{"formula": "ZrTiGe", "sg": "P4/nmm", "xc": "HSE06", "unit cell volume [Å³]": 108.0, "number of atoms in the cell": 6}
{"formula": "Sr2SnS4", "sg": "Pnma", "xc": "r2SCAN+rVV10", "unit-cell volume (28 atoms) [Å³]": 842.0}
{"formula": "TaV2Pt", "sg": "Ama2", "xc": "PBEsol", "volume of the conventional unit cell (Z = 4) [Å³]": 236.0}
{"formula": "Pb2SeTe", "sg": "R-3m", "xc": "PBE", "volume of the conventional unit cell (hexagonal axes) [Å³]": 391.6, "number of formula units Z": 3}
{"formula": "ZnTe", "sg": "P6_422", "xc": "PET-OMat-S (machine-learned potential)", "unit cell volume [Å³]": 159.4, "number of formula units Z": 3, "volume per atom [Å³]": 26.56}
{"formula": "SrSn2Se3", "sg": "P-3m1", "xc": "PET-OMAD-S (machine-learned potential)", "volume of the conventional unit cell [Å³]": 166.9, "number of atoms in the cell": 6, "volume per atom [Å³]": 27.82}
{"formula": "ZrCdH3", "sg": "Cmcm", "xc": "PBEsol", "unit cell volume [Å³]": 221.0, "number of atoms in the cell": 20}
{"formula": "CaAgSCl", "sg": "R3m", "xc": "r2SCAN+rVV10", "unit cell volume (hexagonal axes) [Å³]": 285.6, "number of formula units Z": 3, "volume per atom [Å³]": 23.80}